| formula | space group | method | Wulff area fraction of the main facet family [%] | flatness of the crystal's equilibrium form | equilibrium crystal shape (ECS) elongation | formation energy of a 5-nanometer particle [eV per atom] |
|---|---|---|---|---|---|---|
| GaTa<sub>2</sub>Te<sub>2</sub> | C2/m | r2SCAN | 49 | 1.61 | 9.9 | -0.292 |